DFT results

r²SCAN+rVV10 run on Bi(0001)/TaN(001) (rock salt type) stack finished: contact angle = 0 degrees, spacing = 2.78 Å